Computed values

Compound & Space group & Method & Result \\
\hline
ZrPdSi & Pnma, #62 & PET-OMAD-S (machine-learned potential) & cell volume V 192.8 Å³; number of atoms in the cell 12 \\
BaPtGeSi2 & I4mm & r2SCAN & cell volume V (10 atoms) 204.6 Å³ \\
In$_3$AlB$_2$N$_6$ & P31m, #157 & PBE & cell volume V 138.9 Å³; number of formula units Z 1 \\
Tb$_3$AsSe$_3$ & I4$_1$32, #214 & r2SCAN+rVV10 & cell volume V (Z = 8) 1548 Å³ \\
CuTiSn & P6$_3$mc, #186 & PET-OMat-S (machine-learned potential) & cell volume V 102.9 Å³; number of atoms in the cell 6; volume per atom 17.15 Å³ \\
L12 Ni$_3$Fe & - & CHGNet 0.3.0 (machine-learned potential) & cell volume V (4 atoms) 43.70 Å³ \\
LaAu$_2$InO$_4$ & P-3m1, #164 & PBEsol & cell volume V 135.9 Å³; number of atoms in the cell 8; volume per atom 16.99 Å³ \\
Ag$_{16}$AuTa$_{15}$O$_{48}$ & R-3, #148 & r2SCANh & cell volume V (hexagonal axes, 240 atoms) 2882 Å³ \\
Tl$_2$AlF$_5$ & P4/mmm, #123 & r2SCAN & cell volume V (8 atoms) 124.4 Å³ \\
Mg2SeI2 & P-3m1 & LDA & cell volume V 135.4 Å³; number of atoms in the cell 5; volume per atom 27.08 Å³ \\
ZrGeO$_4$ & I4$_1$/a, #88 & rigid-ion Morse (force field) & cell volume V 252.9 Å³; number of formula units Z 4 \\
Nb$_2$CP MAX phase & - & r2SCAN & cell volume V (Z = 2) 109.3 Å³ \\
BaCa$_2$Ti$_3$O$_9$ & Cmmm, #65 & PBE & cell volume V (30 atoms) 364.8 Å³; volume per atom 12.16 Å³ \\
Au2CdSiS3Te & Cm & r2SCAN & cell volume V 386.9 Å³; number of atoms in the cell 16 \\
Li & Fm-3m & r2SCAN & cell volume V (4 atoms) 83.83 Å³; volume per atom 20.96 Å³ \\
Hg$_3$MnTe$_2$Cl$_4$ & C2/m, #12 & r2SCAN+rVV10 & cell volume V 1118 Å³; number of formula units Z 4 \\
LaSc2Ag2Sn2 & R-3m & r2SCAN & cell volume V (hexagonal axes) 503.8 Å³; number of formula units Z 3 \\
Au$_2$Sn$_2$Te$_3$ & Cmce, #64 & PBEsol & cell volume V (28 atoms) 761.2 Å³; volume per atom 27.19 Å³ \\
TaW$_3$ & Ama2, #40 & PET-MAD-S 1.6 (machine-learned potential) & cell volume V 266.6 Å³; number of atoms in the cell 16; volume per atom 16.66 Å³ \\
15R-ZnS & - & PET-MAD-S 1.6 (machine-learned potential) & cell volume V (hexagonal axes) 587.6 Å³; number of formula units Z 15; volume per atom 19.59 Å³ \\
ThCo$_2$Al$_5$ & Immm, #71 & r2SCAN & cell volume V (16 atoms) 261.1 Å³ \\
Ca5YGe3 & Pnma & r2SCAN & cell volume V 999.4 Å³; number of atoms in the cell 36 \\
W$_6$Ag & R-3, #148 & PBEsol & cell volume V (hexagonal axes, Z = 3) 331.5 Å³ \\
TiW$_2$NbC$_4$ & Pmm2, #25 & SevenNet-l3i5 (machine-learned potential) & cell volume V 85.92 Å³; number of atoms in the cell 8 \\